Calculated properties

PBE0 run on hexagonal CsVCl₃ (remark: not the ground state) finished: lowest zone-centre optic mode frequency (negative when imaginary) = 26.92 cm^-1
r²SCAN + SOC run on In₃SbS₆ (No. 11) finished: thermoelectric power of the undoped crystal at 900 K = -614 μV/K
r2SCAN meta-GGA run on ZrMnP (No. 62) (remark: without LO-TO splitting) finished: highest-frequency Γ mode without LO–TO splitting = 379 cm^-1
r²SCAN+rVV10 run on chalcopyrite MgGeP₂(001)/tetragonal InGaAs₂(001) [zincblende (100)] heterointerface (remark: not checked against measurements) finished: valence band offset of MgGeP₂ with respect to InGaAs₂ = -0.69 eV, conduction band offset of MgGeP₂ with respect to InGaAs₂ = 0.76 eV
r²SCAN+rVV10 run on SrTa₂S₆ (No. 12) finished: electron DOS effective mass = 1.8 m_e, CB effective density of states at 300 K = 6e+19 per cm³, splitting between the lowest and second-lowest conduction bands = 0.52 eV, valence-band hole effective mass = 0.78 m_e, m*_DOS,h = 0.72 m_e, effective valence band density of states (300 K) = 1.5e+19 per cm³
HSE06 + SOC run on Ba₂Y₂O₅ (No. 123), p-type conduction finished: peak τ-scaled power factor σS²/τ at 300 K = 6.8 ×10¹⁰ W/(m K² s), peak τ-scaled power factor σS²/τ at 600 K = 27 ×10¹⁰ W/(m K² s), peak τ-scaled power factor σS²/τ at 900 K = 45 ×10¹⁰ W/(m K² s)
r2SCAN meta-GGA run on YSc₃(BO₃)₄ (No. 2), (010) surface, terminated by O over O and Sc₂B₂O₂, from the bulk band edges finished: surface ionization potential (IP) = 7.5 eV
PBEsol+DMFT run on ZrV₅ (No. 65) finished: max. long-lived d moment (PM state) = 0.725 μ_B, largest unscreened (instantaneous) d-shell local moment = 2.030 μ_B, quasiparticle mass enhancement = 1.424